First-principles data

Zr<sub>2</sub>IrPdCu<sub>2</sub>Al<sub>2</sub> [P-4m2] by DFT-r2SCAN -> electrons per atom (filled shells, Zr 4d) 3.2, band centre from the Fermi level (filled shells, Zr 4d) -2.77 eV, electrons per atom (filled shells, Ir 5d) 8.0, band centre from the Fermi level (filled shells, Ir 5d) -3.16 eV, electrons per atom (filled shells, Pd 4d) 9.2, band centre from the Fermi level (filled shells, Pd 4d) -3.87 eV
LaCu<sub>2</sub>GaSn [P4/nmm] by DFT-r2SCAN -> electrons per atom (filled shells, Sn 5p) 3.1, band centre from the Fermi level (filled shells, Sn 5p) -2.59 eV